DFT results

r²SCAN run on PtZnZr (Cmcm, No. 63) finished: conventional cell volume = 208.5 Å³, number of formula units Z = 4
GGA-PBEsol run on C2MoSi (P6_3mc, No. 186) finished: unit cell volume (Z = 2) = 91.97 Å³